| Compound | Symmetry | Theory | Result |
|---|---|---|---|
| Sn₃InIr₂Sr₂ | Cm, #8 | DFT-r2SCAN | Vzz at the In nucleus 12.6 ×10²¹ V/m²; ηQ(In) 0.14; magnitude of the In quadrupole coupling constant 235 MHz; highest nuclear quadrupole resonance frequency of indium 39.2 MHz |
| Mn₂CaAsN | Cmcm, #63 | DFT-r2SCAN | Vzz at the N nucleus -1.62 ×10²¹ V/m²; ηQ(N) 0.54; magnitude of the N quadrupole coupling constant 0.800 MHz; highest nuclear quadrupole resonance frequency of nitrogen 0.708 MHz |
| Sr4PI5 | C2/m | r2SCAN+rVV10 | Vzz at the P nucleus -0.38 ×10²¹ V/m²; ηQ(P) 0.27 |
| SnMo₅V₆ | Immm, #71 | DFT-r2SCAN | Vzz at the Sn nucleus 2.92 ×10²¹ V/m²; ηQ(Sn) 0.15 |
| C₁₈H₁₂F₄N₂S₂ | P2₁/c, #14 | r2SCAN+rVV10 | Vzz at the N nucleus -8.40 ×10²¹ V/m²; ηQ(N) 0.07; magnitude of the N quadrupole coupling constant 4.15 MHz; highest nuclear quadrupole resonance frequency of nitrogen 3.18 MHz; Vzz at the S nucleus 15.8 ×10²¹ V/m²; ηQ(S) 0.49 |
| Au₆Ag₂Sb | C2/m, #12 | DFT-r2SCAN | Vzz at the Sb nucleus -10.3 ×10²¹ V/m²; ηQ(Sb) 0.19; magnitude of the Sb quadrupole coupling constant 136 MHz; highest nuclear quadrupole resonance frequency of antimony 40.4 MHz |
| PdCaF₆ | R-3, #148 | DFT-r2SCAN | Vzz at the Ca nucleus -0.58 ×10²¹ V/m²; ηQ(Ca) 0.00; magnitude of the Ca quadrupole coupling constant 0.576 MHz; highest nuclear quadrupole resonance frequency of calcium 0.124 MHz; Vzz at the F nucleus 21.7 ×10²¹ V/m²; ηQ(F) 0.07 |
| Au₄La₃Ca | I4/mmm, #139 | DFT-r2SCAN | Vzz at the Ca nucleus 0.34 ×10²¹ V/m²; ηQ(Ca) 0.00; magnitude of the Ca quadrupole coupling constant 0.336 MHz; highest nuclear quadrupole resonance frequency of calcium 0.072 MHz |
| ZrTe2S6 | C2/m | r2SCAN+rVV10 | Vzz at the Zr nucleus -2.48 ×10²¹ V/m²; ηQ(Zr) 0.73; magnitude of the Zr quadrupole coupling constant 10.5 MHz; highest nuclear quadrupole resonance frequency of zirconium 2.92 MHz; Vzz at the Te nucleus 3.10 ×10²¹ V/m²; ηQ(Te) 0.14 |
| Al₄CuCa₂Ge₂ | I4/mmm, #139 | DFT-r2SCAN | Vzz at the Ca nucleus 0.81 ×10²¹ V/m²; ηQ(Ca) 0.00; magnitude of the Ca quadrupole coupling constant 0.801 MHz; highest nuclear quadrupole resonance frequency of calcium 0.172 MHz; Vzz at the Cu nucleus 1.38 ×10²¹ V/m²; ηQ(Cu) 0.00 |
| alpha-AlCaF₅ | C2/c, #15 | DFT-r2SCAN | Vzz at the Ca nucleus -2.23 ×10²¹ V/m²; ηQ(Ca) 0.73; magnitude of the Ca quadrupole coupling constant 2.20 MHz; highest nuclear quadrupole resonance frequency of calcium 0.445 MHz; Vzz at the Al nucleus 2.37 ×10²¹ V/m²; ηQ(Al) 0.90 |
| IrRhSc₄ | C2/c, #15 | DFT-r2SCAN | Vzz at the Rh nucleus -13.8 ×10²¹ V/m²; ηQ(Rh) 0.62 |
| Y₃Sr | P-6m2, #187 | DFT-r2SCAN | Vzz at the Sr nucleus -8.51 ×10²¹ V/m²; magnitude of the Sr quadrupole coupling constant 62.8 MHz; highest nuclear quadrupole resonance frequency of strontium 10.5 MHz |
| Al₃GaBa | I4mm, #107 | DFT-r2SCAN | Vzz at the Ba nucleus 3.97 ×10²¹ V/m²; ηQ(Ba) 0.00; magnitude of the Ba quadrupole coupling constant 22.6 MHz; highest nuclear quadrupole resonance frequency of barium 11.3 MHz; Vzz at the Ga nucleus -0.19 ×10²¹ V/m²; ηQ(Ga) 0.00 |
| VBa₂N₃ | Cmce, #64 | DFT-r2SCAN | Vzz at the V nucleus 2.75 ×10²¹ V/m²; ηQ(V) 0.56; magnitude of the V quadrupole coupling constant 3.46 MHz; highest nuclear quadrupole resonance frequency of vanadium 0.716 MHz |
| IrNi₄Fe | Cmmm, #65 | DFT-r2SCAN | Vzz at the Fe nucleus 3.17 ×10²¹ V/m²; ηQ(Fe) 0.05 |